Task: estimate the HSE06 result for rhombohedral W2Nb2MgO12 (space group R3).
Answer: computed SOC-corrected band gap 3.80 eV

Q: What does r2SCAN+rVV10 give for Pb2TiSnO6 (space group P4/mmm)?
A: The directionally averaged hole effective mass (harmonic mean) is 0.529 m₀.

Q: What does r2SCAN+U give for cubic WNiBa2O6 (space group Fm-3m)?
A: The density ρ is 7.70 g/cm³ and the formation energy with respect to competing phases is -31 meV/atom.

Task: estimate the r2SCAN result for monoclinic InLi5B4 (space group P2/m).
Answer: mean atomic volume 13.0 Å³/atom

Task: estimate the r2SCAN result for tetragonal Fe2KS4 (space group I4/m).
Answer: density ρ 2.79 g/cm³, formation energy with respect to competing phases 101 meV/atom, cohesive energy 3.86 eV atom⁻¹ and electronic DOS g(EF) 0.54 per eV per atom

Task: estimate the a calculation of effective masses (r2SCAN on HSE06's structure, without spin-orbit coupling) result for tetragonal BaLi2GeO4 (space group I-42m).
Answer: splitting between the spin-up and spin-down valence band maxima 0.00 eV

Task: estimate the r2SCAN+rVV10 result for tetragonal BiRb3Br6 (space group P4_2/m).
Answer: magnetic moment per atom 0.00 μB/atom

Task: estimate the LDA result for cubic spinel In2ZnS4 (on the lattice of CdIn2S4).
Answer: directionally averaged hole effective mass (harmonic mean) 0.983 m₀

Q: What does r2SCAN give for hexagonal Pd3BaGe2 (space group P6/mmm)?
A: The density ρ is 8.40 g/cm³, the formation energy with respect to competing phases is 74 meV/atom, the cohesive energy is 4.30 eV atom⁻¹ and the electronic DOS g(EF) is 0.67 per eV per atom.

Task: estimate the PET-OMat-S+D3(BJ) (machine-learned potential) result for a two-dimensional structure of monoclinic BiSbSeTe2 (space group C2/m) (1 layer).
Answer: cleaving energy 0.39 J/m²

Task: estimate the r2SCAN result for tetragonal PdTa5Si2 (space group I4/mcm).
Answer: density ρ 13.66 g/cm³, formation energy with respect to competing phases 105 meV/atom, cohesive energy 7.10 eV atom⁻¹ and electronic DOS g(EF) 0.72 per eV per atom

Task: estimate the MS2 result for delafossite CuGaO2 (space group R-3m) (+1.2% uniaxial strain along [0001]) (remark: doubtful).
Answer: directionally averaged hole effective mass (harmonic mean) 1.919 m₀